DFT results

At the r2SCAN level, La6CoRhPt2 (R3) shows a main component V<sub>zz</sub> of the EFG tensor at Co of -1.09 ×10²¹ V/m², a η<sub>Q</sub>(Co) of 0.00, a modulus of the cobalt nuclear quadrupole coupling e²Qq/h of 11.0 MHz, a highest pure quadrupole resonance frequency of cobalt of 2.36 MHz, a main component V<sub>zz</sub> of the EFG tensor at Rh of -4.02 ×10²¹ V/m² and a η<sub>Q</sub>(Rh) of 0.00.